Computed values

compound & method & remark & result \\
\hline
1L bismuth selenide supported on chromium(110) & r²SCAN+rVV10 with HSE06 band edges & the sheet didn't stay whole; this method failed a lab check: a barrier's change between two contacts, against spectra & Schottky barrier Φ$_{p}$ 1.516 eV \\
crystalline TaTl/a-HfO$_{2}$, with 2 O/nm² at the interface & r²SCAN with HSE06 band edges & a learned potential made the glass; doubtful & Schottky barrier Φ$_{p}$ 3.979 eV \\
crystalline HfTiN$_{2}$/a-Al$_{2}$O$_{3}$ & r²SCAN with HSE06 band edges & a learned potential made the glass; doubtful & Schottky barrier Φ$_{p}$ 5.232 eV \\
SrTi/a-Al$_{2}$O$_{3}$ & r²SCAN with HSE06 band edges & a learned potential made the glass; doubtful & Schottky barrier Φ$_{p}$ 5.171 eV \\
amorphous Hf0.7Ca0.3O1.7 on 4H-SiC & r²SCAN with hybrid band edges & a learned potential made the glass & VBO (4H-SiC − Hf$_{0.7}$Ca$_{0.3}$O$_{1.7}$) 2.38 eV \\
amorphous Pr0.7La0.3O0.91N0.39 on GaN & r²SCAN with hybrid band edges & a learned potential made the glass; 4f levels left out & VBO (GaN − Pr$_{0.7}$La$_{0.3}$O$_{0.91}$N$_{0.39}$) -0.694 eV \\
crystalline Mo$_{3}$Rh/a-ZrO$_{2}$, with 7 O/nm² at the interface & r²SCAN with HSE06 band edges & a learned potential made the glass; doubtful & Schottky barrier Φ$_{p}$ 3.045 eV \\
crystalline Mo$_{3}$Ni/a-Al$_{2}$O$_{3}$ & r²SCAN with HSE06 band edges & a learned potential made the glass; doubtful & Schottky barrier Φ$_{p}$ 4.05 eV \\
AuCo/a-Al$_{2}$O$_{3}$ & r²SCAN with HSE06 band edges & a learned potential made the glass; doubtful & Schottky barrier Φ$_{p}$ 3.59 eV \\
BaZr on amorphous Al2O3 & r²SCAN with HSE06 band edges & a learned potential made the glass; doubtful & Schottky barrier Φ$_{p}$ 5.12 eV \\
amorphous Sr0.8Nb0.2O1.3 on 4H-SiC & r²SCAN with hybrid band edges & a learned potential made the glass & VBO (4H-SiC − Sr$_{0.8}$Nb$_{0.2}$O$_{1.3}$) 2.236 eV \\
crystalline Ti$_{3}$HfC$_{4}$/a-HfO$_{2}$, with 2 O/nm² at the interface & r²SCAN with HSE06 band edges & a learned potential made the glass; doubtful & Schottky barrier Φ$_{p}$ 4.462 eV \\
Pt$_{3}$Ru/a-HfO$_{2}$ & r²SCAN with HSE06 band edges & a learned potential made the glass; doubtful & Schottky barrier Φ$_{p}$ 2.979 eV \\
crystalline tantalum nitride/a-Al$_{2}$O$_{3}$ & r²SCAN with HSE06 band edges & a learned potential made the glass; doubtful & Schottky barrier Φ$_{p}$ 3.85 eV \\
Cu$_{3}$Co/a-HfO$_{2}$ & r²SCAN with HSE06 band edges & a learned potential made the glass; doubtful & Schottky barrier Φ$_{p}$ 3.871 eV \\
crystalline W$_{3}$AlN$_{4}$/a-Al$_{2}$O$_{3}$, with 7 O/nm² at the interface & r²SCAN with HSE06 band edges & a learned potential made the glass; doubtful & Schottky barrier Φ$_{p}$ 2.927 eV \\
crystalline TaV/a-HfO$_{2}$, with 4.5 O/nm² at the interface & r²SCAN with HSE06 band edges & a learned potential made the glass; doubtful & Schottky barrier Φ$_{p}$ 4.057 eV \\
crystalline MoZrN$_{2}$/a-Al$_{2}$O$_{3}$, with 2 O/nm² at the interface & r²SCAN with HSE06 band edges & a learned potential made the glass; doubtful & Schottky barrier Φ$_{p}$ 4.052 eV \\
a-Si$_{0.8}$In$_{0.2}$O$_{1.16}$N$_{0.5}$/4H-SiC gate stack & r²SCAN with hybrid band edges & a learned potential made the glass & VBO (4H-SiC − Si$_{0.8}$In$_{0.2}$O$_{1.16}$N$_{0.5}$) 1.432 eV \\
Ir$_{3}$Sc/a-SiO$_{2}$ & r²SCAN with HSE06 band edges & a learned potential made the glass; doubtful & Schottky barrier Φ$_{p}$ 5.488 eV \\
NbTa/a-SiO$_{2}$ & r²SCAN with HSE06 band edges & a learned potential made the glass; doubtful & Schottky barrier Φ$_{p}$ 5.21 eV \\